r2SCAN+rVV10 gives Pu4C2Br5 [C2/m] a calculated Eg (with SOC) of 0.00 eV.
r2SCAN + SOC predicts that yttrium rhodium silicide (YRh3Si2) [P6/mmm] (remark: The undoped crystal's own electrons and holes change the coefficient by 10 μV/K or more up to 10²¹ per cm³ at 300 K, up to 10²¹ at 600 K and up to 10²¹ at 900 K, and the second set's often at heavier doping and lower temperature too. Those values, of which some even have their sign reversed, hang on the overlap, and on giving electrons and holes the same relaxation time. HSE06 gives these bands no gap) has an intrinsic carrier density at room temperature of 8.1e+21 cm^-3, an intrinsic carrier density at 600 K of 8.1e+21 cm^-3 and an intrinsic carrier density at 900 K of 8.2e+21 cm^-3.
r2SCAN meta-GGA predicts that lithium zinc oxide (Li6ZnO4) [P4_2/nmc] has an energy above hull (E_hull) of 0.0 meV per atom, a cohesive energy of 3.97 eV/atom and a D_calc of 2.92 g/cm^3.
HSE06 hybrid DFT gives lithium promethium terbium selenide (Li3PmTb2Se6) [C2/m] (remark: 4f levels left out) a calculated energy gap of 2.25 eV.
HSE06 hybrid DFT predicts that RhNi2Co3 intermetallic [P4/mmm] (remark: doubtful: it relaxed to a cell whose proportions differ from the given one's by over 8%) has a lowest q = 0 optical phonon frequency ν_opt (minus sign if imaginary) of 105.4 cm^-1.
r2SCAN+rVV10 gives TiNbMnRu intermetallic [Cmm2] a density of states within about 0.4 eV of the Fermi energy of 0.310 states/eV per atom.
r2SCAN meta-GGA predicts that Sr2GeAsN [P2_1/m] has a Pugh's ratio B/G of 1.88, a longitudinal sound velocity of 4.29 km s⁻¹, a vt of 2.39 km s⁻¹, an average elastic wave velocity vm of 2.67 km s⁻¹, a Debye temperature θD of 277 K and a κph,min of 0.61 W/(m K).
r2SCAN meta-GGA gives tantalum gallium fluoride (TaGaF3) [Pm-3m] (remark: doubtful: a missing or small moment may come from starting with too little spin, or none) a formation enthalpy of -1.55 eV/atom.
r2SCAN meta-GGA gives Sr3Au5 intermetallic [Cmcm] a volume-normalized absorption cross section of a small nanosphere in water (400–700 nm) of 27 μm²/μm³ and a volume-normalized absorption cross section of a small nanosphere in water (700–1350 nm) of 8.6 μm²/μm³.
r2SCAN meta-GGA gives rubidium thulium oxide (RbTmO2) [R-3m] a vibrational free energy at 50 K of 45 meV per atom, a vibrational free energy at 100 K of 42 meV per atom, a vibrational free energy at 200 K of 27 meV per atom, a vibrational free energy at 298 K of 3 meV per atom, a vibrational free energy at 600 K of -111 meV per atom and a vibrational free energy at 1000 K of -320 meV per atom.
r2SCAN meta-GGA gives SrCa3Ag intermetallic [Cm] an electron count per formula unit in the interstitial region of 0.03.
r2SCAN+rVV10 gives La6Si2BiTe3 [C2/m] a Fermi-level density of states g(EF) in the presence of SOC of 0.25 per eV per atom.
r2SCAN+rVV10 with HSE06 band edges gives a H interstitial (H_i) in molybdic anhydride-II (remark: further charges may be stable) an unpaired electron count at charge +1 of 0.00 and an unpaired electron count at charge 0 of 1.
r2SCAN meta-GGA predicts that rubidium rhodium neptunium oxide (Rb2RhNp3O12) [P-1] has an atomic volume of 17.4 Å3/atom.
r2SCAN+rVV10 gives BaTeSe [Cc] an rms displacement of Se along the a axis at 298 K of 0.162 Å, an RMS atomic displacement (Se, b axis, 298 K) of 0.130 Å and a 298 K rms displacement ⟨u_c²⟩^(1/2) of selenium atoms of 0.151 Å.
r2SCAN+rVV10 gives amorphous Se0.47Te0.3Ge0.23 (remark: a learned potential made the glass) a relative permittivity εr (static) of 12.8.
r2SCAN+U gives SrU(BO3)2 [R-3] a net spin moment of 0.20 μB/atom.
r2SCAN meta-GGA gives Rb2Pa(IO3)6 [R-3] an electron band mass of 1.30 m₀.
HSE06 hybrid DFT gives C24H30F8N2O6 [P-1] a calculated energy gap of 5.10 eV.
r2SCAN+rVV10 predicts that the (01-1) face of C14H18Cu2N2O14 [P-1] (H (out of HO) termination above HO, 2 H, 2 H, O (out of HO) and H, from the bulk band edges) has an E_vac − E_VBM of 5.81 eV.
PET-OMat-S (machine-learned potential) predicts that PbZn2CdSe2Te2 [Cm] (remark: doubtful: this method may have relaxed the cell to another structure than the given one) has a lowest q = 0 optical phonon frequency ν_opt (minus sign if imaginary) of 21.31 cm^-1.
r2SCAN meta-GGA predicts that Co2Ni3Rh intermetallic [C2/m] has an EFG Vzz (Rh) of -1.13 ×10²¹ V/m² and a Rh quadrupolar asymmetry parameter ηQ of 0.75.
r2SCAN meta-GGA predicts that Mg3Zn16AlO(OH)20F19 [P1] has a formation enthalpy of -1.96 eV/atom.
r2SCAN, with independent particles gives Ti4MnPd3 intermetallic [P4/mmm] a film k at 365 nm of 2.80 and a real part of the film's complex refractive index at 365 nm of 2.88.
Boltzmann equation in r2SCAN+rVV10, with Mg's mass set to 184 gives magnesium polonide [F-43m] (temperature: 300, mass of: Mg, mass: 184.0) a relative coherence contribution to the lattice thermal conductivity at room temperature (BTE, r2SCAN, one element's mass changed) of 1.39 %, a relative weight of four-phonon processes in the scattering of heat-conducting phonons at room temperature after changing the mass of one atomic species (r2SCAN Boltzmann transport) of 26.9 %, a Λ50 at room temperature (phonon BTE, r2SCAN, mass of one element changed) of 136.5 nm, a r2SCAN phonon thermal conductivity in the a direction at room temperature from Boltzmann transport theory with one element's mass artificially altered of 4.77 W/(m K), a b-direction κph at room temperature from the Peierls–Boltzmann equation at the r²SCAN level, with one element assigned a different atomic mass of 4.77 W/(m K) and a c-axis lattice thermal conductivity at room temperature from the Boltzmann transport equation in r2SCAN with the atomic mass of one element altered of 4.77 W/(m K).
r2SCAN+rVV10 predicts that C18H20MnN4O6S2 [P-1] has a hole effective mass along a direction 4° from [111] of 5.7 m₀ and an effective hole mass along a direction 7° from the a axis of 44 m₀.
HSE06 hybrid DFT gives cesium sodium mercury fluoride (Cs4NaHg3F12) [Im-3m] a largest unsigned sphere-projected magnetic moment among mercury sites of 0.11 μB.
HSE06 hybrid DFT gives HfAgNiAl intermetallic [P6_3mc] an atomic volume of 16.2 Å3/atom.
r2SCAN meta-GGA gives BaSrPd4Si2 [P-6m2] an EFG Vzz (Ba) of -19.6 ×10²¹ V/m², a Ba quadrupolar asymmetry parameter ηQ of 0.00, an absolute value of the nuclear quadrupole coupling constant of barium of 112 MHz, a highest ν_NQR(Ba) of 56.0 MHz, an EFG Vzz (Sr) of -7.31 ×10²¹ V/m² and a Sr quadrupolar asymmetry parameter ηQ of 0.00.
r2SCAN, against HSE06's band edges predicts that a H interstitial (H_i) in lithium borocarbide [P6_3/mmc] has a donor ionization energy of 0.32 eV, a defect acceptor level above the valence band edge of 1.30 eV, an ionisation energy of the defect's deepest level with respect to the closer band edge of 0.32 eV and a formation energy of interstitial H⁺ with the Fermi level at the valence band maximum of 1.09 eV.
rVV10 gives In2Al5GaTe4S4 [Cm] a formation enthalpy of -0.54 eV/atom.
r2SCAN+rVV10 with HSE06 band edges gives a Cl-on-Se substitution (Cl_Se) in palladium diselenide [P2_1/c] (remark: further charges may be stable) an unpaired electron count at charge 0 of 1 and an unpaired electron count at charge -1 of 0.00.